Simulation summary

K2UO2S2 (C2/m); r²SCAN; unsigned quadrupole coupling constant (QCC) of S 8.47 MHz; highest nuclear quadrupole resonance frequency of sulfur 4.24 MHz
Ba2Al2P2O (I4/mmm), on the lattice of Ba2Sc2P2O; HSE; density of electronic states g(E) within roughly 0.2 eV on either side of the Fermi level 0.294 states/eV per atom
Sr$_{2}$CdAs$_{2}$ (Cmc2$_{1}$); r²SCAN+rVV10 and r²SCAN; maximum e$_{33}$ over all directions 0.59 C/m²; maximum longitudinal piezoelectric strain coefficient 18.2 pC/N; maximum piezoelectric strain constant in shear 26.8 pC/N; magnitude of the piezoelectric charge constant under hydrostatic pressure 4.2 pC/N; maximum longitudinal g coefficient 118 mV m/N; highest thickness coupling coefficient k_t² 4.3 %
CsLiB2C14 (Pmmm); DFT-LDA; theoretical bandgap energy 0.00 eV